When zinc-blende WN (at a pressure of 8 GPa) is calculated with SevenNet-0 (machine-learned potential), the enthalpy per atom referenced to the WC-type polymorph is 401.4 meV per atom.